Crystal, Symmetry, Case, Method, Remark, Result
wurtzite aluminum nitride, P63mc, silicon–titanium defect pair (Si_Al–Ti_Al), HSE, -, transition level above valence band (+2/+1) 2.89 eV; transition level below conduction band (+2/+1) 2.71 eV; transition level above valence band (+1/0) 4.37 eV; transition level below conduction band (+1/0) 1.23 eV; transition level above valence band (0/-1) 5.51 eV; transition level below conduction band (0/-1) 0.09 eV
K2MnSe2, Ibam, -, r2SCAN+rVV10, -, mean phonon frequency (K) 112 cm-1; mean phonon frequency (Mn) 170 cm-1; mean phonon frequency (Se) 118 cm-1
CuMgO2, I41/amd, -, r²SCAN, -, electron density of states mass 4.1 m_e; effective density of conduction states at 300 K 2.1e+20 per cm³; distance to the next conduction band of its spin 0.00 eV; hole mass 4.2 m_e; hole density of states mass 7.6 m_e; effective density of valence states at 300 K 5.3e+20 per cm³
TbNiIn2, Cmcm, -, r²SCAN, -, formation energy -0.5 eV per atom
L12 Cu3Ag, -, single yttrium impurity atom, r²SCAN, it replaces Ag, heat of solution at saturation 1.43 eV; change of volume 10.8 Å³ per solute atom
YCo2Ge2, I4/mmm, -, r²SCAN, -, largest atomic moment 0.92 μB; magnetisation 0.00 T; size of the spin polarisation at Fermi level 0.00 %; lead of parallel spins over the best other order -30 meV per magnetic atom
NiRhF4, P-1, -, r2SCAN+U, -, mean spins with what they induce (Ni) 2 μB
In6GaAs7, R3m, -, PET-MAD-S 1.6 (machine-learned potential), -, volume 28 Å³ per atom
Ag4SF2, P2/m, -, HSE, -, theoretical band gap 0.0 eV
Sc3Pd2Zn3, P-62m, -, PET-OMAD-S (machine-learned potential), -, formation energy -0.6 eV per atom
CaAu2AgZn2, P-3m1, -, r²SCAN, -, volume 19 Å³ per atom
Sc2GeS4, Fd-3m, -, SevenNet-0 (machine-learned potential), -, volume 23 Å³ per atom
CaCu2Al2, I4/mmm, "neutral copper vacancy (V_Cu) (4-fold site), 30-atom simulation cell, with respect to the elemental phases", MACE-MPA-0 (machine-learned potential), -, formation energy 0.6 eV
Y2Fe3Rh2B4, Fmmm, -, r²SCAN, -, theoretical band gap 0.0 eV
ZnGaAsS, R3m, -, NEVPT2, -, energy of Co²⁺'s ⁴T1(F) band 0.814 eV; energy of Co²⁺'s ⁴T1(P) band 2.35 eV
In2GaPuI6, R3, -, r2SCAN+rVV10 shifted to the HSE06 gap, -, refractive index at 589 nm (across c) 2.50; refractive index at 589 nm (along c) 2.39
Ru3CoNi2Al6, I4/mmm, "neutral Al vacancy (14-fold site), 24-atom cell, from the pure elements", HSE, doubtful: it includes the strain energy of another functional's geometry, formation energy 4.3 eV
CdVO3, Cmcm, -, PET-OMat-S (machine-learned potential), -, bulk modulus 95 GPa
Sc4Ru3Cu, P4/mmm, -, r²SCAN, -, field gradient Vzz (Sc) -1.15 ×10²¹ V/m²; field gradient's asymmetry (Sc) 0.81; quadrupole coupling size (Sc) 6.11 MHz; highest NQR line (Sc) 1.22 MHz; field gradient Vzz (Cu) 0.22 ×10²¹ V/m²; field gradient's asymmetry (Cu) 0.00
CoMn3Ni4, P4/mmm, -, GGA-PBEsol, not the ground state, lowest optical phonon at the zone centre (negative if imaginary) 95.16 cm⁻¹
TaCoRuSn, F-43m, -, r²SCAN, -, volume 15 Å³ per atom
BaMg3TiN4, Cm, -, r²SCAN, -, bulk modulus 114 GPa
ZnTiBr6, R-3, -, MS-B86bl, -, electron effective mass 1.26 electron masses
MgBeTe2, I-42d, -, r2SCAN+rVV10, -, lattice thermal conductivity in its best direction at 300 K by the Boltzmann equation in r2SCAN 15.97 W/(m K); rise in the lattice thermal conductivity in r2SCAN with dispersion forces at 300 K with one isotope of each element 13.5 %